{"compound": "LiNbCl6", "space_group": "R-3", "system": "temperature: 600, doping: 21", "method": "a constant relaxation time in r2SCAN with spin-orbit coupling", "S (n-type, 10²¹ cm⁻³, 600 K, constant τ) [μV/K]": -174, "S (p-type, 10²¹ cm⁻³, 600 K, constant τ) [μV/K]": 220}
{"compound": "cuprous chloride", "space_group": "P4₂/ncm", "system": "temperature: 600, doping: 21", "method": "a constant relaxation time in r2SCAN with spin-orbit coupling", "S (n-type, 10²¹ cm⁻³, 600 K, constant τ) [μV/K]": -52, "S (p-type, 10²¹ cm⁻³, 600 K, constant τ) [μV/K]": 159}